DFT results

With r2SCAN+D4, we obtain for MgCd2Zn2S5 (Cm) a conventional cell volume (20 atoms) of 441.9 Å³ and a volume per atom of 22.10 Å³. Calculations on α-quartz SiO2 (P3221) with PBEsol yield a conventional cell volume (9 atoms) of 115.3 Å³.